compound & symmetry & case & theory & remark & result \\
\hline
AuGe4GaSb4 & P2 & 3 GPa & HSE03 & - & DOS within ~0.2 eV of E_F 0.371 states/eV per atom \\
Pd7InGe2 (100) surface & I4/mmm & 6.0 Å thick layer & rev-vdW-DF2 & doubtful & DOS within ~0.2 eV of E_F 0.385 states/eV per atom \\
LaCuSe & P4/nmm & - & MS0 & - & DOS within ~0.2 eV of E_F 0.093 states/eV per atom \\
MnP-type palladium monogermanide & Pnma & -3.6% (001) biaxial strain & WC & - & DOS within ~0.2 eV of E_F 0.316 states/eV per atom \\
Ca2FeCo3Si2P2 & C2 & -2.4% (001) biaxial strain & LAK & - & DOS within ~0.2 eV of E_F 0.355 states/eV per atom \\
CaZn2Al2 & - & slab model of the (100) surface, thickness ≈ 8 Å, Ga substituted for the outermost Al & r2SCAN meta-GGA & doubtful & DOS within ~0.2 eV of E_F 0.406 states/eV per atom \\
TiNb5C3 & R3 & - & DFT-LDA & - & DOS within ~0.2 eV of E_F 0.640 states/eV per atom \\
ZnGa3 & Cmmm & - & r²SCAN-L & - & DOS within ~0.2 eV of E_F 0.325 states/eV per atom; Fermi-surface average of v_F 12.73 10⁵ m/s \\